Computed values

[SevenNet-l3i5+D3(BJ) (machine-learned potential)] tetragonal SrZrO3 (I4/mcm): cell volume = 282.5 Å³, number of formula units Z = 4